| Formula | Symmetry | Functional | Result |
|---|---|---|---|
| WHfCN | P3m1, No. 156 | PET-OMAD-S (machine-learned potential) | volume of the conventional unit cell (4 atoms) 44.19 Å³ |
| BGGS | P1, No. 1 | r2SCANh | volume of the conventional unit cell (10 atoms) 235.7 Å³ |
| ZrVMo2N4 | P2/m | PET-OMat-S (machine-learned potential) | volume of the conventional unit cell 82.38 Å³; number of formula units Z 1; volume per atom 10.30 Å³ |
| Al2Ta3Sc3N2 | Amm2, No. 38 | MACE-MPA-0 (machine-learned potential) | volume of the conventional unit cell (Z = 2) 316.2 Å³; volume per atom 15.81 Å³ |
| Mg2PbSeTe2 | Imm2, No. 44 | r²SCAN | volume of the conventional unit cell 424.3 Å³; number of atoms in the cell 12 |
| Cr3WSb8 | P422 | GGA-PBEsol | volume of the conventional unit cell 239.3 Å³; number of formula units Z 1; volume per atom 19.94 Å³ |
| AuLaSi | Pmmm, No. 47 | PET-MAD-S 1.6 (machine-learned potential) | volume of the conventional unit cell (6 atoms) 139.5 Å³; volume per atom 23.25 Å³ |
| rhenium | Fm-3m, No. 225 | rVV10 | volume of the conventional unit cell 61.69 Å³; number of atoms in the cell 4 |